According to PBEsol, Cs₂Cu₂Cl₂IBr (space group No. 38) (+1.5% strain applied along the [001] axis) has a strain energy of 0.326 meV per atom and a longitudinal stress in uniaxial tension (+) or compression (−) of 0.228 GPa.
According to r²SCAN, GaB₂P₃ (space group No. 156) (+1.6% equibiaxial strain in (0001)) has a strain energy of 6.603 meV per atom and a ⟨σ∥⟩ (tension positive) of 4.570 GPa.